Calculated properties

- Ba3Fe2InO9 (P-3m1), Ga substituting for Fe, 1 in 4: PBEsol+DMFT largest lasting moment of a d shell in the paramagnet 3.057 μB, largest instantaneous moment of a d shell 3.301 μB
- tetragonal Y2ScGe2 (P4/mbm): r²SCAN electrons per atom (filled shells, Ge 4p) 3.2, band centre from the Fermi level (filled shells, Ge 4p) -2.52 eV
- hexagonal Ca2PtGe3 (P6/mmm): PBEsol with spin–orbit coupling phonon energy below which half of the resistivity at 77 K lies 9.0 meV
- SrSmMnO4 (I4mm): r2SCAN+U (remark: 4f moments left out; the magnetic order is undecided) largest atomic moment 3.34 μB, magnetisation 0.51 T, size of the spin polarisation at Fermi level 100 %, lead of parallel spins over the best other order 1 meV per magnetic atom
- rhombohedral Rb4PaU3S8 (R-3m): HSE06 calculated band gap 0.0 eV
- CaAu8Al2 (C2/m): r²SCAN volume 18 Å³/atom
- MgCd4Te5 (R3m), Cd vacancy, site 3a at 0 0 0.2, in the growth that favours it most: r2SCAN+rVV10 with HSE06 band edges formation energy with Fermi level at valence band top (charge +4) 2.42 eV, formation energy with Fermi level at valence band top (charge +3) 1.86 eV, formation energy with Fermi level at valence band top (charge +2) 1.71 eV, formation energy with Fermi level at valence band top (charge +1) 2.12 eV, formation energy with Fermi level at valence band top (charge 0) 1.94 eV, formation energy with Fermi level at valence band top (charge -1) 2.11 eV
- trigonal CsTlCrCl6 (P312): r2SCAN+U+rVV10 magnetisation 0.078 T
- Rb2NaErF6 (Fm-3m): r²SCAN (remark: has imaginary modes) electronic permittivity 2.06, ionic permittivity 7.63, refractive index 1.44, birefringence 0.000, reflectance below the gap 0.032, electronic polarisability 10.5 Å³ per formula unit
- monoclinic Ni3Sb5Te (P2/m): r²SCAN resistivity times mean free path along worst axis 23.4 ×10⁻¹⁶ Ω m²
- K2PtNp3O12 (R-3m): r²SCAN energy above hull 71 meV/atom, cohesive energy 5.49 eV/atom, density 6.27 g/cm³, formation energy with spin-orbit coupling -2.519 eV/atom
- hexagonal GeSi2As3 (P63/mcm): HSE06 with spin-orbit coupling where it matters, averaged at 300 K, over all directions mean hole mass in HSE06 0.26 mₑ
- C26H22CuN4O10 (P-1): r2SCAN+rVV10 volume 10 Å³/atom
- triclinic Na6Cu9(PO4)8 (P-1): r²SCAN elastic constant (C45) 2.3 GPa, elastic constant (C46) 5.5 GPa, elastic constant (C56) -6.3 GPa
- triclinic Se2S (P1): r2SCAN+rVV10 hole mass (at 10° from [11−1]) 1.4 m_e, hole mass (at 21° from [1−1−1]) 1.4 m_e, hole mass (at 19° from [101]) 1.9 m_e
- amorphous C92H8 (at.%, density 3.156 g/cm³): r2SCAN+rVV10 (remark: a learned potential made the glass; the glass is under strong stress; this method failed its lab check; its conductivities tend to be low) Allen-Feldman thermal conductivity at 300 K 2.32 W/(m K), thermal diffusivity at 300 K 1.18 mm²/s